Formula & Space group & Case & Functional & Result & measured \\
\hline
Cu1 S2 Sc1 & #156 & - & GGA-PBE & lowest optical phonon at the zone centre (negative if imaginary) 95.21 cm⁻¹; mean electronic relative permittivity 10.44; long-wavelength refractive index (mean over directions) 3.231 & - \\
Al1 Ge1 Li1 & #129 & - & GGA-PBEsol & lowest optical phonon at the zone centre (negative if imaginary) 76.34 cm⁻¹ & - \\
rutile osmium dioxide & - & +2% biaxial strain parallel to (001) & r2SCAN meta-GGA & lowest optical phonon at the zone centre (negative if imaginary) 158.7 cm⁻¹ & - \\
Pt1 S8 Zr3 & #166 & - & PET-MAD-S 1.6 (machine-learned potential) & lowest optical phonon at the zone centre (negative if imaginary) -32.64 cm⁻¹ & - \\
Ag1 Al1 & #164 & - & GGA-PBEsol & lowest optical phonon at the zone centre (negative if imaginary) 57.40 cm⁻¹ & - \\
C4 Ge2 Hf1 Si5 & #25 & - & GFN1-xTB (tight binding) & lowest optical phonon at the zone centre (negative if imaginary) 56.35 cm⁻¹ & - \\
wurtzite boron phosphide & - & - & GGA-PBEsol & lowest optical phonon at the zone centre (negative if imaginary) 209.7 cm⁻¹; mean lattice thermal conductivity at 300 K 436.4 W/(m K); lattice thermal conductivity across the c axis at 300 K 467.4 W/(m K); lattice thermal conductivity along the c axis at 300 K 374.4 W/(m K); mean lattice thermal conductivity at 300 K with a single isotope of each element 476.6 W/(m K) & BP (F-43m): thermal conductivity 540 W/(m K); BP (zincblende, F-43m): thermal conductivity 4.6 W/(cm K) \\
Mo2 Ta1 Ti1 & #99 & - & MACE-MPA-0 (machine-learned potential) & lowest optical phonon at the zone centre (negative if imaginary) 117.4 cm⁻¹ & - \\
Al1 Ga1 In1 P3 & #156 & - & GGA-PBEsol & lowest optical phonon at the zone centre (negative if imaginary) 57.15 cm⁻¹ & - \\
L12 Ni$_3$Ge & - & - & GGA-PBE & lowest optical phonon at the zone centre (negative if imaginary) 160.1 cm⁻¹ & - \\
Cu3 I1 O1 & #221 & - & MACE-MPA-0 (machine-learned potential) & lowest optical phonon at the zone centre (negative if imaginary) -74.97 cm⁻¹ & - \\
LiPd & P-6m2 & - & GGA-PBE & lowest optical phonon at the zone centre (negative if imaginary) 187.2 cm⁻¹ & - \\